First-principles data

crystal & symmetry & system & method & remark & result \\
\hline
gallium selenide (GaSe) & C2/m, no. 12 & P-on-Se substitution (P_Se), 4i position, fractional coordinates 0.34, 0, 0.32 & r2SCAN+rVV10 with HSE06 band edges & - & ZPL position for electron capture by a center of charge 0 1.68 eV; structural relaxation energy after a defect of charge 0 captures an electron 0.36 eV; mean phonon energy ħω for electron capture at q = 0 23 meV; lower limit of the Huang-Rhys parameter for electron capture at q = 0 15.5; classical activation energy for non-radiative electron capture by a centre of charge 0 1.19 eV; emission peak energy for radiative electron capture in charge state 0 1.32 eV \\
As2Se2S & C2/m, no. 12 & S-on-Se antisite (S_Se), 4i position, fractional coordinates 0.27, 0, 0.33 & r2SCAN+rVV10 with HSE06 band edges & - & ZPL position for electron capture by a center of charge -1 0.71 eV; structural relaxation energy after a defect of charge -1 captures an electron 0.41 eV; mean phonon energy ħω for electron capture at q = -1 20 meV; lower limit of the Huang-Rhys parameter for electron capture at q = -1 20.7; classical activation energy for non-radiative electron capture by a centre of charge -1 0.06 eV \\
barium calcium tungsten oxide (Ba2CaWO6) & I4/m, no. 87 & Li-on-Ca substitution (Li_Ca) & r2SCAN with HSE06 band edges & - & ZPL position for electron capture by a center of charge 0 3.42 eV; structural relaxation energy after a defect of charge 0 captures an electron 1.43 eV; mean phonon energy ħω for electron capture at q = 0 48 meV; lower limit of the Huang-Rhys parameter for electron capture at q = 0 29.8; classical activation energy for non-radiative electron capture by a centre of charge 0 0.69 eV; emission peak energy for radiative electron capture in charge state 0 1.99 eV \\
CsLiSO4 & Pnma, no. 62 & Mg-on-Li substitution (Mg_Li) & r2SCAN with HSE06 band edges & The perfect crystal gains by a distortion that a defect or a carrier set off in another calculation, so it is probably unstable at 0 K, and these numbers are for the undistorted form & zero-phonon transition energy for hole capture by the q = 0 defect 6.23 eV; lattice reorganization energy λ (h⁺ capture, initial q = 0) 1.79 eV; ⟨ħω⟩ (h⁺ capture, initial q = 0) 47 meV; lower bound on the Huang–Rhys factor S for hole capture in charge state 0 38.3; classical NMP hole-capture barrier (initial charge state 0) 2.75 eV; photoluminescence peak energy for radiative recombination of a valence-band hole with the defect in charge state 0 4.44 eV \\
ordered GaSb0.25As0.75 & P-43m, no. 215 & Sb vacancy (V_Sb) & r2SCAN+rVV10 with HSE06 band edges & further charges may be stable & zero-phonon transition energy for hole capture by the q = 0 defect 0.42 eV; lattice reorganization energy λ (h⁺ capture, initial q = 0) 0.44 eV; ⟨ħω⟩ (h⁺ capture, initial q = 0) 13 meV; lower bound on the Huang–Rhys factor S for hole capture in charge state 0 35.2; classical NMP hole-capture barrier (initial charge state 0) 0.00 eV \\
Bi2Se2S & Pnma, no. 62 & Se-on-Bi antisite (Se_Bi), 4c (0.34, 0.25, 0.96) & r2SCAN+rVV10 with HSE06 band edges & - & ZPL position for electron capture by a center of charge 0 0.77 eV; structural relaxation energy after a defect of charge 0 captures an electron 0.61 eV; mean phonon energy ħω for electron capture at q = 0 13 meV; lower limit of the Huang-Rhys parameter for electron capture at q = 0 47.8; classical activation energy for non-radiative electron capture by a centre of charge 0 0.01 eV \\
Sr3WN4 & Pmn21 & Sr vacancy, site 2a at 0 0.14 0 & r2SCAN with HSE06 band edges & - & ZPL position for electron capture by a center of charge -1 2.01 eV; structural relaxation energy after a defect of charge -1 captures an electron 0.38 eV; mean phonon energy ħω for electron capture at q = -1 60 meV; lower limit of the Huang-Rhys parameter for electron capture at q = -1 6.3; classical activation energy for non-radiative electron capture by a centre of charge -1 1.75 eV; emission peak energy for radiative electron capture in charge state -1 1.63 eV \\
PbIBr & Pnma & Tl on Pb's site & r2SCAN+rVV10 with HSE06 band edges & - & ZPL position for electron capture by a center of charge 0 2.72 eV; structural relaxation energy after a defect of charge 0 captures an electron 0.78 eV; mean phonon energy ħω for electron capture at q = 0 10 meV; lower limit of the Huang-Rhys parameter for electron capture at q = 0 74.9; classical activation energy for non-radiative electron capture by a centre of charge 0 1.19 eV; emission peak energy for radiative electron capture in charge state 0 1.93 eV \\